Simulation summary

formula, symmetry, method, remark, "E_onset (direct absorption, α = 1/μm) [eV]", calculated onset energy in excess of the band gap Eg [eV], "E_onset (direct absorption, α = 10/μm) [eV]", direct optical absorption coefficient α at λ = 589 nm [per μm], ideal PCE at 0.5 μm absorber thickness (direct transitions only) [%]
CdMnTeO6, P-31c, r2SCAN+U shifted to the HSE06 gap, -, 3.88, 0.07, 4.10, 0.00, 0.1
BaAgAlF6, "P312, trigonal", r2SCAN shifted to the HSE06 gap, -, 6.44, 1.37, 8.30, 0.00, 0.0
Rb2GeW3O12, C2, r2SCAN shifted to the HSE06 gap, -, 4.42, 0.20, 4.95, 0.00, 0.0
KNaHg2Br6, "R-3, rhombohedral", r2SCAN+rVV10 shifted to the HSE06 gap, -, 3.57, 0.01, 4.02, 0.00, 1.0
LiCoP2O7, "P21, monoclinic", r2SCAN+U shifted to the HSE06 gap, -, 2.90, 0.00, 2.92, 0.00, 5.8
C18H26N4O10S2, "P-1, triclinic", r2SCAN+rVV10 shifted to the HSE06 gap, -, 4.05, 0.07, 4.13, 0.00, 0.0
CsCd(NO2)3, R3, r2SCAN shifted to the HSE06 gap, -, 4.33, 0.07, 5.15, 0.00, 0.0
MnTaNbO6, "P21212, orthorhombic", r2SCAN+U shifted to the HSE06 gap, -, 3.72, 0.06, 3.81, 0.00, 0.5
Ga2Si2O7, "P21/c, monoclinic", r2SCAN shifted to the HSE06 gap, -, 6.09, 0.25, 7.28, 0.00, 0.0
Ba2PbB6O12, "R-3, rhombohedral", r2SCAN shifted to the HSE06 gap, -, 5.55, 0.19, 5.59, 0.00, 0.0
RbNaCoBr4, "P21/m, monoclinic", r2SCAN+U+rVV10 shifted to the HSE06 gap, -, 4.32, 0.08, 4.54, 0.00, 0.0
K3PmAc2S6, "C2/m, monoclinic", r2SCAN+rVV10 shifted to the HSE06 gap, 4f levels left out, 3.74, 0.22, 3.90, 0.00, 0.5
Ruddlesden-Popper Sr2SnO4, "I4/mmm, tetragonal", r2SCAN shifted to the HSE06 gap, -, 4.93, 0.42, 5.79, 0.00, 0.0
SrCuVO4(OH), "P212121, orthorhombic", r2SCAN shifted to the HSE06 gap, -, 4.20, 0.22, 4.38, 0.00, 0.0
CsRb2Cd2Cl7, I4/mmm, r2SCAN+rVV10 shifted to the HSE06 gap, -, 4.46, 0.56, 5.98, 0.00, 0.0
Mg14ZnMnO16, "P4/mmm, tetragonal", r2SCAN+U shifted to the HSE06 gap, -, 5.43, 1.53, 6.50, 0.00, 0.0
C4H6ClLiN2, "Pca21, orthorhombic", r2SCAN+rVV10 shifted to the HSE06 gap, -, 6.25, 0.10, 6.65, 0.00, 0.0
C11H8Cl2N2O2, "P-1, triclinic", r2SCAN+rVV10 shifted to the HSE06 gap, -, 4.52, 1.00, 4.62, 0.00, 0.1
KHoCr2O8, "P-3m1, trigonal", r2SCAN shifted to the HSE06 gap, 4f levels left out, 4.12, 0.13, 4.18, 0.00, 0.0
C4H12ORe, "C2/c, monoclinic", r2SCAN+rVV10 shifted to the HSE06 gap, -, 3.39, 0.05, 5.77, 0.00, 0.5
BiNb3O9, "P21/m, monoclinic", r2SCAN shifted to the HSE06 gap, -, 3.60, 0.17, 4.05, 0.00, 0.9
Na2MoTe4O12, C2/c, r2SCAN shifted to the HSE06 gap, -, 3.79, 0.10, 3.97, 0.00, 0.3
AgH3C5O3S, P-1, r2SCAN shifted to the HSE06 gap, -, 3.81, 0.10, 3.83, 0.00, 0.2
Rb2BaMgCl6, P21/c, r2SCAN+rVV10 shifted to the HSE06 gap, -, 6.78, 0.15, 7.31, 0.00, 0.0
MgSi16O32, "P2/m, monoclinic", r2SCAN shifted to the HSE06 gap, -, 3.30, 0.05, 3.37, 0.00, 2.2
CsHPO3F, "P-1, triclinic", r2SCAN shifted to the HSE06 gap, -, 7.95, 0.79, 9.24, 0.00, 0.0
C15H13N5O2, "Pc, monoclinic", r2SCAN+rVV10 shifted to the HSE06 gap, -, 3.79, 0.28, 3.85, 0.00, 0.2
C24H20N2O10Pb2, "P-1, triclinic", r2SCAN+rVV10 shifted to the HSE06 gap, -, 4.67, 0.09, 4.79, 0.00, 0.0
GeV(BO3)2, R-3, r2SCAN+U shifted to the HSE06 gap, -, 3.58, 0.38, 6.81, 0.00, 1.0
CaYInBr6, P-31c, r2SCAN+rVV10 shifted to the HSE06 gap, -, 4.00, 0.25, 4.18, 0.00, 0.0
Na2MgBr4, "Cmmm, orthorhombic", r2SCAN+rVV10 shifted to the HSE06 gap, -, 5.56, 0.08, 6.34, 0.00, 0.0
MgB12H12, Cc, r2SCAN+rVV10 shifted to the HSE06 gap, -, 6.22, 0.23, 6.52, 0.00, 0.0